Computed values

the Ti-Rh-In compound TiRhIn5 (P4/mmm) was studied in r2SCAN meta-GGA, where its energy above hull equals 74 meV/atom, its cohesive energy equals 3.43 eV/atom, its states at Fermi level equals 0.49 per eV per atom, its unenhanced Sommerfeld coefficient equals 8.12 mJ/(mol K²) and its density equals 8.20 g/cm³.
Within DFT (PBEsol), Sr2STe (R-3m) is found to have a lowest optical phonon at the zone centre (negative if imaginary) of 98.64 cm⁻¹, a mean linear thermal expansion coefficient at 300 K of 14.75 10⁻⁶/K, a thermal expansion coefficient across the c axis at 300 K of 15.64 10⁻⁶/K, a thermal expansion coefficient along the c axis at 300 K of 12.96 10⁻⁶/K, a mean Grüneisen parameter at 300 K of 1.477 and a heat capacity at constant pressure at 300 K of 98.40 J/(mol K).